Calculations on TaMn2 (space group P63/mmc) with r²SCAN yield a shortest Mn–Mn bond length of 2.41 Å and a shortest Ta–Mn bond length of 2.88 Å. With r2SCAN with HSE06 band edges, we obtain for N vacancy in Ta3O6N (space group Cm) (site 2a at 0.94 0 0.79) (remark: further charges may be stable; By its imaginary polar vibration the perfect crystal would distort at 0 K, and these numbers are for the undistorted form) a no. of unpaired electrons for defect charge +3 of 0.00, a no. of unpaired electrons for defect charge +2 of 1 and a no. of unpaired electrons for defect charge +1 of 0.00. Calculations on Nb$_2$Ge$_3$ (space group I4/mmm) (at the lattice parameters of W$_2$Ge$_3$) with PBEsol yield a ρλ along the c-axis of 11.30 10⁻¹⁶ Ω m². With SCAN+rVV10, we obtain for CdZn$_3$SSe$_3$ (space group P3m1) a cell volume per atom of 22.9 A^3/atom. Calculations on BaLa$_2$Rh$_9$ (space group R-3m) with r²SCAN yield a CIE L* of 83, a redness (a*) of 1, a b* value of 5 and a CIELAB chroma C* of 5. With r2SCAN+rVV10, we obtain for BaPbI$_4$ (space group C2/m) a conduction-band effective mass along b of 0.23 m_0, a m$_e$* at 17° from the ab-plane normal of 0.81 m_0 and an electron m* at 17° relative to the a axis of 2.4 m_0. With LDA, we obtain for Mo4Ir (space group I4/m) a cell volume per atom of 14.9 A^3/atom. Calculations on Li3Ni5OF11 (space group P1) with r2SCAN+U yield a valence-band hole effective mass at an angle of 12° to the reciprocal axis a* of 3.4 m_0 and an effective hole mass along a direction 9 degrees from the crystallographic b axis of 7.8 m_0.